Computed values

Calculations on SrFeO(BO₃) (space group P6̄, no. 174) with r2SCAN yield a cell volume V of 84.21 Å³ and a number of atoms in the cell of 7.
Calculations on Al₃BP₄ (space group Cm, no. 8) with PBEsol yield a unit cell volume of 289.1 Å³ and a number of atoms in the cell of 16.
With PET-MAD-S 1.6 (machine-learned potential), we obtain for GaBP₂ (space group P3m1, no. 156) a unit cell volume of 62.92 Å³ and a number of formula units Z of 1.
With r2SCAN+rVV10, we obtain for NaReSiO₆ (space group P2/c, no. 13) a conventional cell volume of 475.9 Å³, a number of formula units Z of 4 and a volume per atom of 13.22 Å³.
With r2SCAN, we obtain for MgSe (space group Cmc2₁, no. 36) a unit-cell volume of 209.5 Å³, a number of atoms in the cell of 8 and a volume per atom of 26.19 Å³.
With GFN1-xTB (tight binding), we obtain for GaAl₅P₆ (space group P4̄m2, no. 115) a volume of the unit cell of 259.3 Å³, a number of atoms in the cell of 12 and a volume per atom of 21.61 Å³.
Calculations on TiW2Cr2Co5Ge5 (space group Imm2) with r2SCAN yield a unit cell volume of 430.8 Å³ and a number of formula units Z of 2.
Calculations on SnP₂S₆ (space group R3, no. 146) with r2SCAN yield a volume of the conventional unit cell (hexagonal axes) of 646.9 Å³, a number of atoms in the cell of 27 and a volume per atom of 23.96 Å³.
With LDA, we obtain for VN (space group P-62m) a cell volume (6 atoms) of 53.15 Å³ and a volume per atom of 8.858 Å³.
Calculations on RbI₇ (space group P2₁/c, no. 14) with r2SCAN+rVV10 yield a unit cell volume of 737.0 Å³, a number of formula units Z of 2 and a volume per atom of 46.06 Å³.
Calculations on Ba8Ti3Nb4O24 (space group P3m1) with r2SCAN yield a unit cell volume (Z = 1) of 549.9 Å³.
With PET-OMat-S (machine-learned potential), we obtain for V₃Ga₂N (space group P4₁32, no. 213) a unit cell volume of 288.1 Å³, a number of atoms in the cell of 24 and a volume per atom of 12.00 Å³.
With r2SCAN+U+rVV10, we obtain for cubic perovskite TlMnCl₃ a volume of the unit cell of 124.2 Å³ and a number of atoms in the cell of 5.
With r2SCAN, we obtain for Pt₃Cu₄Ag (space group Pmmm, no. 47) a cell volume V of 109.6 Å³, a number of atoms in the cell of 8 and a volume per atom of 13.70 Å³.
With PBEsol, we obtain for WRu (space group Imma, no. 74) a unit cell volume of 233.0 Å³, a number of atoms in the cell of 16 and a volume per atom of 14.56 Å³.
Calculations on Ge₂O₃ (space group R3̄, no. 148) with r2SCAN+rVV10 yield a cell volume V (hexagonal axes, 30 atoms) of 396.5 Å³.